Calculated properties

* Cs3KAu2As2 in Pm: r2SCAN + spin-orbit coupling valence spin splitting 9 meV, valence spin splitting coefficient α 0.13 eV Å, conduction spin splitting 6 meV, conduction spin splitting coefficient α 0.20 eV Å